1. GdH6LiRb2 (space group Fm-3m, cubic): an estimate of Ce³⁺'s light (r2SCAN+U ΔSCF and a learned potential's force constants) estimated Stokes shift of the Ce³⁺ emission 0.21 eV, est. emission FWHM per band (Ce³⁺ doublet, 300 K) 282 meV
2. B2W3 (space group P4/mbm, tetragonal): PBEsol DOS near E_F (about ±0.4 eV) 0.437 states/eV per atom
3. NaLa(SO4)2·H2O (space group P3121, trigonal): r²SCAN NLO coefficient d_powder 0.01 pm/V, maximum second-order NLO coefficient d for co-polarized fundamental and SH waves 0.01 pm/V, Miller's ratio 0.001 pm/V
4. K3Ni2O4 (space group P21/m, monoclinic): r2SCAN+U modulus of rigidity (G) 20.5 GPa, elastic modulus 54.0 GPa, Poisson's coefficient ν 0.31, mass per unit volume 3.45 g/cm^3, bulk modulus 47.5 GPa, A^U 2.4
5. B2In2N5Sc (space group Cm, monoclinic): PET-MAD-S 1.6 (machine-learned potential) (remark: without LO-TO splitting) highest Γ-point phonon frequency 1025 cm-1
6. Au(001) in contact with polar orthorhombic hafnia-structured ZrO2(110): r2SCAN+rVV10 (remark: this method failed a lab check: a work of adhesion's change between two substrates) work of separation 1.07 J/m², work of adhesion (limited to the metal's work of cohesion) 1.07 J/m², Young–Dupré contact angle 103 deg
7. K2SnCl2F4 (space group I4/mmm): r²SCAN mean Bader effective charge Q_B of K 0.91 e, mean Bader effective charge Q_B of Sn 2.63 e, mean Bader effective charge Q_B of Cl -0.67 e, mean Bader effective charge Q_B of F -0.77 e
8. As2BiHf4Sb (space group P-6m2, hexagonal): r²SCAN DOS at the Fermi level (SOC included) 0.22 per eV per atom
9. Zn3SeTeS (space group Cc): SevenNet-0+D3(BJ) (machine-learned potential) transverse wave speed c_T in a polycrystalline solid 1.791 km/s, Debye temperature (elastic) 210.6 K
10. C2/m NbAs2(001) on P-3m1 MgBe2N2(10-11): r2SCAN+rVV10 (remark: this method failed a lab check: work of separation) work of separation 1.06 J/m²
11. Ca8InPd2 (space group C2/m, monoclinic): r²SCAN optical absorption per unit volume of a small spherical particle in water between 400 and 700 nm 45 μm²/μm³, optical absorption per unit volume of a small spherical particle in water between 700 and 1350 nm 5.9 μm²/μm³
12. O6PTi2 (space group C2/m, monoclinic): r2SCAN+U shifted to the HSE06 gap refractive index along the b axis at 589 nm 1.60, n(589 nm) nearly ⊥ bc 1.82, index of refraction at 589 nm for light polarized 9° from the c-axis 2.98
13. ordered InP0.4As0.4Sb0.2 (space group Cm, monoclinic), -0.8% uniaxial strain along [100]: optPBE-vdW strain energy 0.459 meV per atom, σ (uniaxial, tension positive) -0.612 GPa
14. Ni3Rh2 (space group Immm, orthorhombic), -0.5% biaxial strain in the (100) plane: HSE03 magnetization M 1.06 μ_B/atom
15. InIrO5Ti (space group P-1, triclinic): r2SCAN+U mean atomic volume 11.6 Å³/atom
16. LaSb2Y2 (space group P4/mbm, tetragonal): r2SCAN+rVV10 (remark: metallic, and in good metals electrons carry most of the heat) K/μ 1.50, v_l 4.34 km/s, transverse sound velocity 2.58 km/s, average speed of sound 2.85 km/s, Debye temp. 276 K, minimum lattice contribution to the thermal conductivity 0.56 W m⁻¹ K⁻¹
17. aluminium arsenite (space group R-3, rhombohedral): G₀W₀@r2SCAN (with r2SCAN's spin-orbit coupling added) calculated min. direct gap (G0W0, incl. SOC) 6.91 eV, calculated E_g,dir − E_g (G0W0+SOC) 0.45 eV
18. α-gallium mononitride, complex formed by a C-for-N substitution and a Ca-for-Ga substitution: HSE06 metastable (+3/+2) level relative to the valence band maximum 0.49 eV, metastable (+3/+2) level's depth below the conduction band minimum 2.71 eV, metastable (+2/+1) level relative to the valence band maximum 1.11 eV, metastable (+2/+1) level's depth below the conduction band minimum 2.09 eV, metastable (+1/0) level relative to the valence band maximum 0.79 eV, metastable donor ionization energy (+1/0) 2.41 eV
19. lanthanum(III) formate (space group R3m, rhombohedral): r2SCAN+rVV10 self-trapped hole level depth 4.53 eV, E_ST (hole) 1.113 eV
20. Ir(001) on Sr-ended SrZrO3(101) (orthorhombic perovskite structure): r2SCAN+rVV10 (remark: this method failed a lab check: a work of adhesion's change between two substrates) work of separation 1.48 J/m², work of adhesion (limited to the metal's work of cohesion) 1.48 J/m², Young–Dupré contact angle 126 deg
21. P21 HfZrO4(001) on Fm-3m TaN(100): r2SCAN+rVV10 (remark: carriers leaked into the film; this method missed its lab check) cross-plane DC dielectric constant of the film 19.9
22. B6Co20Mn3 (space group Fm-3m, cubic), at 600 K: r²SCAN (remark: metallic, and in good metals electrons carry most of the heat; by PBEsol, their part is 5.2 W/(m K) at 300 K; the lattice part leaves out scattering by electrons, so may be too high) phonon thermal conductivity 4.0 W m⁻¹ K⁻¹, isotopically pure lattice thermal conductivity 4.0 W m⁻¹ K⁻¹, κ_lat (grain size 100 nm) 3.2 W m⁻¹ K⁻¹, thermal diffusivity of the lattice 0.99 mm²/s, constant-volume volumetric heat capacity ρc_v 4.05 MJ/(m³ K), mode-heat-capacity-weighted average anharmonic linewidth as a percentage of frequency 2.2
23. oP10-chromium tetraboride, at 600 K: r²SCAN frequency ω at which the normalized cumulative κ_L reaches 50% 197 cm-1, frequency ω at which the normalized cumulative κ_L reaches 90% 422 cm-1
24. Ge2LaMgPd2 (space group P-3m1, trigonal): r²SCAN Mg NQCC (absolute value) 4.21 MHz, highest-frequency Mg NQR line 1.26 MHz, Pd-site V_zz 2.66 ×10²¹ V/m², Pd quadrupolar asymmetry parameter η_Q 0.00, Pd NQCC (absolute value) 42.4 MHz, highest-frequency Pd NQR line 12.7 MHz